DFT results

hexagonal LaNiAs (space group P63/mmc) was studied in DFT (r2SCAN), where its unit cell volume equals 246.7 Å³, its number of formula units Z equals 4 and its volume per atom equals 20.56 Å³.
tetragonal ZrSi5N8 (space group I-4) was studied in PET-MAD-S 1.6 (machine-learned potential), where its unit cell volume equals 294.1 Å³ and its number of atoms in the cell equals 28.
Within hybrid DFT (HSE06), orthorhombic Ni4SiGe (space group Pmn21) is found to have a unit cell volume (12 atoms) of 133.7 Å³.
rhombohedral Sr6Mn2Rh3O15 (space group R32) was studied in PBE+U, where its unit cell volume (hexagonal axes, Z = 3) equals 1070 Å³ and its volume per atom equals 13.72 Å³.